First-principles data

Within DFT (r2SCAN), Y3AgGa12 (P4/mmm) is found to have a Vzz(Ag) of 0.99 ×10²¹ V/m² and an electric field gradient asymmetry η at the silver nucleus of 0.00.

YSc2Mg (P4/mmm) was studied in DFT (r2SCAN), where its Vzz(Mg) equals -0.28 ×10²¹ V/m², its electric field gradient asymmetry η at the magnesium nucleus equals 0.00, its magnitude of the Mg quadrupole coupling constant equals 1.37 MHz and its highest NQR transition frequency for Mg equals 0.411 MHz.

KAg2MnCl8 (P-1) was studied in r2SCAN+U+rVV10, where its Vzz(Mn) equals -0.64 ×10²¹ V/m², its electric field gradient asymmetry η at the manganese nucleus equals 0.78, its magnitude of the Mn quadrupole coupling constant equals 5.10 MHz and its highest NQR transition frequency for Mn equals 1.40 MHz.

Sc2CoZnC (P4/mmm) was studied in DFT (r2SCAN), where its Vzz(Sc) equals -7.20 ×10²¹ V/m², its electric field gradient asymmetry η at the scandium nucleus equals 0.38, its magnitude of the Sc quadrupole coupling constant equals 38.3 MHz, its highest NQR transition frequency for Sc equals 8.09 MHz, its Vzz(Co) equals -7.01 ×10²¹ V/m² and its electric field gradient asymmetry η at the cobalt nucleus equals 0.00.

KZn2(BO3)Br2 (R32) was studied in DFT (r2SCAN), where its Vzz(O) equals -6.34 ×10²¹ V/m², its electric field gradient asymmetry η at the oxygen nucleus equals 0.88, its magnitude of the O quadrupole coupling constant equals 3.93 MHz, its highest NQR transition frequency for O equals 1.06 MHz, its Vzz(Br) equals 20.2 ×10²¹ V/m² and its electric field gradient asymmetry η at the bromine nucleus equals 0.00.

Within DFT (r2SCAN), Zr2Ru5GaB2 (P4/mbm) is found to have a Vzz(Zr) of -5.60 ×10²¹ V/m², an electric field gradient asymmetry η at the zirconium nucleus of 0.93, a magnitude of the Zr quadrupole coupling constant of 23.9 MHz, a highest NQR transition frequency for Zr of 6.38 MHz, a Vzz(Ga) of 3.45 ×10²¹ V/m² and an electric field gradient asymmetry η at the gallium nucleus of 0.00.

Within DFT (r2SCAN), GeNbS2 (P63/mmc) is found to have a Vzz(Ge) of 5.47 ×10²¹ V/m², an electric field gradient asymmetry η at the germanium nucleus of 0.00, a magnitude of the Ge quadrupole coupling constant of 25.9 MHz, a highest NQR transition frequency for Ge of 4.32 MHz, a Vzz(Nb) of -4.45 ×10²¹ V/m² and an electric field gradient asymmetry η at the niobium nucleus of 0.00.

NaTlCuCl6 (C2) was studied in r2SCAN+U+rVV10, where its Vzz(Na) equals 0.32 ×10²¹ V/m², its electric field gradient asymmetry η at the sodium nucleus equals 0.67, its magnitude of the Na quadrupole coupling constant equals 0.803 MHz, its highest NQR transition frequency for Na equals 0.430 MHz, its Vzz(Tl) equals 16.4 ×10²¹ V/m² and its electric field gradient asymmetry η at the thallium nucleus equals 0.29.

Rb3K3NiBr8 (R-3m) was studied in r2SCAN+U+rVV10, where its Vzz(Rb) equals 3.87 ×10²¹ V/m², its electric field gradient asymmetry η at the rubidium nucleus equals 0.89, its magnitude of the Rb quadrupole coupling constant equals 12.5 MHz, its highest NQR transition frequency for Rb equals 7.02 MHz, its Vzz(K) equals 1.55 ×10²¹ V/m² and its electric field gradient asymmetry η at the potassium nucleus equals 0.50.

Within DFT (r2SCAN), LiAc2NbO6 (P21/c) is found to have a Vzz(Li) of -0.048 ×10²¹ V/m², an electric field gradient asymmetry η at the lithium nucleus of 0.84, a magnitude of the Li quadrupole coupling constant of 0.046 MHz, a highest NQR transition frequency for Li of 0.026 MHz, a Vzz(Ac) of -22.0 ×10²¹ V/m² and an electric field gradient asymmetry η at the actinium nucleus of 0.47.

Ba2CuFe2F14 (C2/c) was studied in r2SCAN+U, where its Vzz(Ba) equals -6.28 ×10²¹ V/m², its electric field gradient asymmetry η at the barium nucleus equals 0.13, its magnitude of the Ba quadrupole coupling constant equals 35.9 MHz, its highest NQR transition frequency for Ba equals 18.0 MHz, its Vzz(Cu) equals -7.83 ×10²¹ V/m² and its electric field gradient asymmetry η at the copper nucleus equals 0.05.

Sc4MgIn5 (P4/mmm) was studied in DFT (r2SCAN), where its Vzz(Mg) equals -0.01 ×10²¹ V/m².

BaSrAmHfO6 (P-1) was studied in DFT (r2SCAN), where its Vzz(Ba) equals -4.17 ×10²¹ V/m², its electric field gradient asymmetry η at the barium nucleus equals 0.34, its magnitude of the Ba quadrupole coupling constant equals 23.8 MHz, its highest NQR transition frequency for Ba equals 12.1 MHz, its Vzz(Sr) equals -7.02 ×10²¹ V/m² and its electric field gradient asymmetry η at the strontium nucleus equals 0.34.

Pd5Cu4Ga (P4/mmm) was studied in DFT (r2SCAN), where its Vzz(Ga) equals -0.75 ×10²¹ V/m², its electric field gradient asymmetry η at the gallium nucleus equals 0.00, its magnitude of the Ga quadrupole coupling constant equals 3.08 MHz and its highest NQR transition frequency for Ga equals 1.54 MHz.

Within DFT (r2SCAN), La2IrPdSi4 (Amm2) is found to have a Vzz(Pd) of -3.12 ×10²¹ V/m², an electric field gradient asymmetry η at the palladium nucleus of 0.93, a magnitude of the Pd quadrupole coupling constant of 49.8 MHz and a highest NQR transition frequency for Pd of 13.3 MHz.

Within DFT (r2SCAN), BaPd3Ge (Imma) is found to have a Vzz(Ba) of 4.01 ×10²¹ V/m², an electric field gradient asymmetry η at the barium nucleus of 0.97, a magnitude of the Ba quadrupole coupling constant of 22.9 MHz, a highest NQR transition frequency for Ba of 13.1 MHz, a Vzz(Ge) of -10.9 ×10²¹ V/m² and an electric field gradient asymmetry η at the germanium nucleus of 0.07.

Within DFT (r2SCAN), YPd2Ge2 (I4/mmm) is found to have a Vzz(Y) of -0.53 ×10²¹ V/m², an electric field gradient asymmetry η at the yttrium nucleus of 0.00, a Vzz(Ge) of 4.43 ×10²¹ V/m², an electric field gradient asymmetry η at the germanium nucleus of 0.00, a magnitude of the Ge quadrupole coupling constant of 21.0 MHz and a highest NQR transition frequency for Ge of 3.50 MHz.

YCuSnTe3 (Pnma) was studied in r2SCAN+rVV10, where its Vzz(Sn) equals 3.33 ×10²¹ V/m² and its electric field gradient asymmetry η at the tin nucleus equals 0.56.

Tl2YNpCl8 (P2/m) was studied in r2SCAN+U, where its Vzz(Tl) equals 8.82 ×10²¹ V/m², its electric field gradient asymmetry η at the thallium nucleus equals 0.79, its Vzz(Y) equals -7.46 ×10²¹ V/m² and its electric field gradient asymmetry η at the yttrium nucleus equals 0.68.

Ca8Cu2Au (Cm) was studied in DFT (r2SCAN), where its Vzz(Cu) equals -3.13 ×10²¹ V/m², its electric field gradient asymmetry η at the copper nucleus equals 0.62, its magnitude of the Cu quadrupole coupling constant equals 16.6 MHz and its highest NQR transition frequency for Cu equals 8.84 MHz.

Within DFT (r2SCAN), NaV5S8 (Cm) is found to have a Vzz(Na) of -0.40 ×10²¹ V/m², an electric field gradient asymmetry η at the sodium nucleus of 0.16, a magnitude of the Na quadrupole coupling constant of 1.01 MHz and a highest NQR transition frequency for Na of 0.506 MHz.

AgCu2GeF8 (P-1) was studied in r2SCAN+U, where its Vzz(Ge) equals 1.23 ×10²¹ V/m², its electric field gradient asymmetry η at the germanium nucleus equals 0.40, its magnitude of the Ge quadrupole coupling constant equals 5.83 MHz and its highest NQR transition frequency for Ge equals 0.958 MHz.

Within DFT (r2SCAN), Hf2MoSn (P4/mmm) is found to have a Vzz(Hf) of -2.75 ×10²¹ V/m², an electric field gradient asymmetry η at the hafnium nucleus of 0.00, a magnitude of the Hf quadrupole coupling constant of 224 MHz, a highest NQR transition frequency for Hf of 47.9 MHz, a Vzz(Mo) of 10.1 ×10²¹ V/m² and an electric field gradient asymmetry η at the molybdenum nucleus of 0.00.

Within DFT (r2SCAN), CrCo5 (Cm) is found to have a Vzz(Cr) of -0.59 ×10²¹ V/m², an electric field gradient asymmetry η at the chromium nucleus of 0.04, a magnitude of the Cr quadrupole coupling constant of 2.15 MHz and a highest NQR transition frequency for Cr of 1.08 MHz.

BiSc6S4 (Cmcm) was studied in DFT (r2SCAN), where its Vzz(Bi) equals -27.1 ×10²¹ V/m², its electric field gradient asymmetry η at the bismuth nucleus equals 0.61, its magnitude of the Bi quadrupole coupling constant equals 276 MHz and its highest NQR transition frequency for Bi equals 44.7 MHz.

Sr2InGe2 (P4/mbm) was studied in DFT (r2SCAN), where its Vzz(Sr) equals 3.02 ×10²¹ V/m², its electric field gradient asymmetry η at the strontium nucleus equals 0.10, its magnitude of the Sr quadrupole coupling constant equals 22.3 MHz, its highest NQR transition frequency for Sr equals 3.71 MHz, its Vzz(In) equals -7.71 ×10²¹ V/m² and its electric field gradient asymmetry η at the indium nucleus equals 0.00.

Y3CoSn2 (Pnma) was studied in DFT (r2SCAN), where its Vzz(Co) equals 8.32 ×10²¹ V/m², its electric field gradient asymmetry η at the cobalt nucleus equals 0.09, its magnitude of the Co quadrupole coupling constant equals 84.5 MHz and its highest NQR transition frequency for Co equals 18.1 MHz.

Within DFT (r2SCAN), ordered Hf0.5Ti1.5Ni (Cmcm) is found to have a Vzz(Hf) of 25.3 ×10²¹ V/m², an electric field gradient asymmetry η at the hafnium nucleus of 0.96, a magnitude of the Hf quadrupole coupling constant of 2062 MHz, a highest NQR transition frequency for Hf of 398 MHz, a Vzz(Ni) of 3.10 ×10²¹ V/m² and an electric field gradient asymmetry η at the nickel nucleus of 0.76.

Within r2SCAN+U, NaCu(SO4)F (C2/c) is found to have a Vzz(Na) of 1.32 ×10²¹ V/m², an electric field gradient asymmetry η at the sodium nucleus of 0.97, a magnitude of the Na quadrupole coupling constant of 3.33 MHz, a highest NQR transition frequency for Na of 1.91 MHz, a Vzz(Cu) of -21.1 ×10²¹ V/m² and an electric field gradient asymmetry η at the copper nucleus of 0.29.

Sr8Sc (I4/mmm) was studied in DFT (r2SCAN), where its Vzz(Sc) equals -2.28 ×10²¹ V/m², its electric field gradient asymmetry η at the scandium nucleus equals 0.00, its magnitude of the Sc quadrupole coupling constant equals 12.1 MHz and its highest NQR transition frequency for Sc equals 2.60 MHz.

C2H2N4O12 (P21/c) was studied in r2SCAN+rVV10, where its Vzz(C) equals -4.26 ×10²¹ V/m², its electric field gradient asymmetry η at the carbon nucleus equals 0.68, its Vzz(H) equals 2.49 ×10²¹ V/m², its electric field gradient asymmetry η at the hydrogen nucleus equals 0.04, its magnitude of the H quadrupole coupling constant equals 0.172 MHz and its highest NQR transition frequency for H equals 0.131 MHz.

Ti2PdAu (P4/mmm) was studied in DFT (r2SCAN), where its Vzz(Ti) equals 1.16 ×10²¹ V/m², its electric field gradient asymmetry η at the titanium nucleus equals 0.27, its magnitude of the Ti quadrupole coupling constant equals 6.91 MHz, its highest NQR transition frequency for Ti equals 1.47 MHz, its Vzz(Pd) equals -4.15 ×10²¹ V/m² and its electric field gradient asymmetry η at the palladium nucleus equals 0.00.